Computed values

PET-OMat-S (machine-learned potential) run on Ni5SbSn (No. 123) finished: minimum optical phonon frequency ω_min at the Γ point (imaginary modes negative) = 100.2 cm⁻¹
DFT-LDA run on InSSe (No. 12) finished: minimum optical phonon frequency ω_min at the Γ point (imaginary modes negative) = 53.65 cm⁻¹